Simulation summary

amorphous Ta48Al27Hf25 oxide / r²SCAN+rVV10 (remark: a learned potential made the glass) / dielectric constant (electronic part): 3.93 / static permittivity εs: 15.7